BaV2O6 (C222, No. 21), electron carriers | HSE06+SOC | maximum power factor per unit relaxation time (PF/τ) at 300 K: 10 ×10¹⁰ W/(m K² s) | maximum power factor per unit relaxation time (PF/τ) at 600 K: 17 ×10¹⁰ W/(m K² s) | maximum power factor per unit relaxation time (PF/τ) at 900 K: 18 ×10¹⁰ W/(m K² s)
Cu2ZnSiTeSe3 (Cm, No. 8), hole transport | r2SCAN+SOC (remark: The undoped crystal's own electrons and holes change the coefficient by 10 μV/K or more up to 10¹⁸ per cm³ at 600 K and up to 10¹⁹ at 900 K, and the second set's often at heavier doping and lower temperature too. Those values, of which some even have their sign reversed, hang on the gap, and on giving electrons and holes the same relaxation time. r2SCAN usually makes a gap too narrow. HSE06 gives these bands a gap of 1.27 eV) | maximum power factor per unit relaxation time (PF/τ) at 300 K: 16 ×10¹⁰ W/(m K² s) | maximum power factor per unit relaxation time (PF/τ) at 600 K: 42 ×10¹⁰ W/(m K² s) | maximum power factor per unit relaxation time (PF/τ) at 900 K: 65 ×10¹⁰ W/(m K² s)
Ba2LuBiO6 (R-3, No. 148), electron carriers | r2SCAN+SOC | maximum power factor divided by relaxation time at 300 K with a Seebeck coefficient magnitude of at least 100 μV/K: 2.5 ×10¹⁰ W/(m K² s) | maximum power factor divided by relaxation time at 600 K with a Seebeck coefficient magnitude of at least 100 μV/K: 22 ×10¹⁰ W/(m K² s)
BaAl2Ti2O8 (P-3, No. 147), hole transport | r2SCAN+SOC | maximum power factor per unit relaxation time (PF/τ) at 300 K: 20 ×10¹⁰ W/(m K² s) | maximum power factor per unit relaxation time (PF/τ) at 600 K: 27 ×10¹⁰ W/(m K² s) | maximum power factor per unit relaxation time (PF/τ) at 900 K: 25 ×10¹⁰ W/(m K² s)
Zn2TiO4 (Imma, No. 74), electron carriers | HSE06+SOC | maximum power factor per unit relaxation time (PF/τ) at 300 K: 4.9 ×10¹⁰ W/(m K² s) | maximum power factor per unit relaxation time (PF/τ) at 600 K: 15 ×10¹⁰ W/(m K² s) | maximum power factor per unit relaxation time (PF/τ) at 900 K: 26 ×10¹⁰ W/(m K² s)
C20H12FeN8Pd (P-1), holes | r2SCAN+SOC | maximum power factor per unit relaxation time (PF/τ) at 300 K: 5.6 ×10¹⁰ W/(m K² s) | maximum power factor per unit relaxation time (PF/τ) at 600 K: 8.2 ×10¹⁰ W/(m K² s) | maximum power factor per unit relaxation time (PF/τ) at 900 K: 8.6 ×10¹⁰ W/(m K² s)
AuIn5S8 (F-43m, No. 216), hole transport | r2SCAN+SOC (remark: The undoped crystal's own electrons and holes change the coefficient by 10 μV/K or more up to 10²⁰ per cm³ at 300 K, up to 10²⁰ at 600 K and up to 10²¹ at 900 K, and the second set's often at heavier doping and lower temperature too. Those values, of which some even have their sign reversed, hang on the gap, and on giving electrons and holes the same relaxation time. r2SCAN usually makes a gap too narrow. HSE06 gives these bands a gap of 0.56 eV) | maximum power factor per unit relaxation time (PF/τ) at 300 K: 24 ×10¹⁰ W/(m K² s) | maximum power factor per unit relaxation time (PF/τ) at 600 K: 33 ×10¹⁰ W/(m K² s) | maximum power factor per unit relaxation time (PF/τ) at 900 K: 33 ×10¹⁰ W/(m K² s)
YAl2N3 (Cmc21, No. 36), hole transport | HSE06+SOC | maximum power factor per unit relaxation time (PF/τ) at 300 K: 8.5 ×10¹⁰ W/(m K² s) | maximum power factor per unit relaxation time (PF/τ) at 600 K: 23 ×10¹⁰ W/(m K² s) | maximum power factor per unit relaxation time (PF/τ) at 900 K: 35 ×10¹⁰ W/(m K² s)
Ba2ZnMoO6 (Fm-3m), holes | HSE06+SOC | maximum power factor per unit relaxation time (PF/τ) at 300 K: 74 ×10¹⁰ W/(m K² s) | maximum power factor per unit relaxation time (PF/τ) at 600 K: 110 ×10¹⁰ W/(m K² s) | maximum power factor per unit relaxation time (PF/τ) at 900 K: 120 ×10¹⁰ W/(m K² s)
ZnAlSbTe (R3m), electrons | r2SCAN+SOC | maximum power factor per unit relaxation time (PF/τ) at 300 K: 24 ×10¹⁰ W/(m K² s) | maximum power factor per unit relaxation time (PF/τ) at 600 K: 86 ×10¹⁰ W/(m K² s) | maximum power factor per unit relaxation time (PF/τ) at 900 K: 160 ×10¹⁰ W/(m K² s)
LiClO4 (Pnma, No. 62), electron carriers | HSE06+SOC | maximum power factor per unit relaxation time (PF/τ) at 300 K: 3.6 ×10¹⁰ W/(m K² s) | maximum power factor per unit relaxation time (PF/τ) at 600 K: 9.8 ×10¹⁰ W/(m K² s) | maximum power factor per unit relaxation time (PF/τ) at 900 K: 18 ×10¹⁰ W/(m K² s)
pyrite-type SiAs2 (Pa-3, No. 205), electron carriers | r2SCAN+SOC (remark: The undoped crystal's own electrons and holes change the coefficient by 10 μV/K or more up to 10²¹ per cm³ at 300 K, up to 10²¹ at 600 K and up to 10²¹ at 900 K, and the second set's often at heavier doping and lower temperature too. Those values, of which some even have their sign reversed, hang on the overlap, and on giving electrons and holes the same relaxation time. r2SCAN can close a real gap. HSE06 gives these bands no gap) | maximum power factor per unit relaxation time (PF/τ) at 900 K: 0.00095 ×10¹⁰ W/(m K² s)
Ca2YBiO6 (R3, No. 146), electron carriers | r2SCAN+SOC | maximum power factor divided by relaxation time at 300 K with a Seebeck coefficient magnitude of at least 100 μV/K: 11 ×10¹⁰ W/(m K² s)
La6MgGe2S14 (P3, No. 143), electron carriers | r2SCAN+SOC | maximum power factor per unit relaxation time (PF/τ) at 300 K: 7.8 ×10¹⁰ W/(m K² s) | maximum power factor per unit relaxation time (PF/τ) at 600 K: 16 ×10¹⁰ W/(m K² s) | maximum power factor per unit relaxation time (PF/τ) at 900 K: 19 ×10¹⁰ W/(m K² s)
ordered Ge0.5Si0.5O2 (I-4, No. 82), electron carriers | HSE06+SOC | maximum power factor per unit relaxation time (PF/τ) at 300 K: 3.0 ×10¹⁰ W/(m K² s) | maximum power factor per unit relaxation time (PF/τ) at 600 K: 8.4 ×10¹⁰ W/(m K² s) | maximum power factor per unit relaxation time (PF/τ) at 900 K: 15 ×10¹⁰ W/(m K² s)
CdGa4Sb4S (R3m), holes | HSE06+SOC | maximum power factor per unit relaxation time (PF/τ) at 300 K: 3.0 ×10¹⁰ W/(m K² s) | maximum power factor per unit relaxation time (PF/τ) at 600 K: 8.6 ×10¹⁰ W/(m K² s) | maximum power factor per unit relaxation time (PF/τ) at 900 K: 15 ×10¹⁰ W/(m K² s)
CuGa2AsTe2 (I-4m2, No. 119), electron carriers | HSE06+SOC | maximum power factor divided by relaxation time at 300 K with a Seebeck coefficient magnitude of at least 100 μV/K: 10 ×10¹⁰ W/(m K² s)
La2SnO5 (Pbam), electrons | r2SCAN+SOC | maximum power factor per unit relaxation time (PF/τ) at 300 K: 3.5 ×10¹⁰ W/(m K² s) | maximum power factor per unit relaxation time (PF/τ) at 600 K: 12 ×10¹⁰ W/(m K² s) | maximum power factor per unit relaxation time (PF/τ) at 900 K: 22 ×10¹⁰ W/(m K² s)
BaAuScSe3 (P21/m), holes | HSE06+SOC | maximum power factor per unit relaxation time (PF/τ) at 300 K: 4.4 ×10¹⁰ W/(m K² s) | maximum power factor per unit relaxation time (PF/τ) at 600 K: 11 ×10¹⁰ W/(m K² s) | maximum power factor per unit relaxation time (PF/τ) at 900 K: 15 ×10¹⁰ W/(m K² s)
Pd3PtS4 (P42/m), holes | r2SCAN+SOC (remark: The undoped crystal's own electrons and holes change the coefficient by 10 μV/K or more up to 10¹⁹ per cm³ at 300 K, up to 10²⁰ at 600 K and up to 10²⁰ at 900 K, and the second set's often at heavier doping and lower temperature too. Those values, of which some even have their sign reversed, hang on the gap, and on giving electrons and holes the same relaxation time. r2SCAN usually makes a gap too narrow. HSE06 gives these bands a gap of 0.76 eV) | maximum power factor per unit relaxation time (PF/τ) at 300 K: 14 ×10¹⁰ W/(m K² s) | maximum power factor per unit relaxation time (PF/τ) at 600 K: 23 ×10¹⁰ W/(m K² s) | maximum power factor per unit relaxation time (PF/τ) at 900 K: 23 ×10¹⁰ W/(m K² s)
ZnInAlTe3Se (P1, No. 1), hole transport | HSE06+SOC | maximum power factor per unit relaxation time (PF/τ) at 300 K: 10 ×10¹⁰ W/(m K² s) | maximum power factor per unit relaxation time (PF/τ) at 600 K: 31 ×10¹⁰ W/(m K² s) | maximum power factor per unit relaxation time (PF/τ) at 900 K: 50 ×10¹⁰ W/(m K² s)
YSbF8 (P21/m), holes | r2SCAN+SOC (remark: The holes are so heavy that they may hop rather than move in bands, which the calculation assumes) | maximum power factor per unit relaxation time (PF/τ) at 300 K: 5.5 ×10¹⁰ W/(m K² s) | maximum power factor per unit relaxation time (PF/τ) at 600 K: 4.2 ×10¹⁰ W/(m K² s) | maximum power factor per unit relaxation time (PF/τ) at 900 K: 3.4 ×10¹⁰ W/(m K² s)
SrLu2O4 (Cmcm, No. 63), electron carriers | r2SCAN+SOC | maximum power factor per unit relaxation time (PF/τ) at 300 K: 3.9 ×10¹⁰ W/(m K² s) | maximum power factor per unit relaxation time (PF/τ) at 600 K: 11 ×10¹⁰ W/(m K² s) | maximum power factor per unit relaxation time (PF/τ) at 900 K: 20 ×10¹⁰ W/(m K² s)
CuIn2PSe2 (I-4m2, No. 119), electron carriers | HSE06+SOC | maximum power factor per unit relaxation time (PF/τ) at 300 K: 1.1 ×10¹⁰ W/(m K² s) | maximum power factor per unit relaxation time (PF/τ) at 600 K: 3.0 ×10¹⁰ W/(m K² s) | maximum power factor per unit relaxation time (PF/τ) at 900 K: 5.6 ×10¹⁰ W/(m K² s)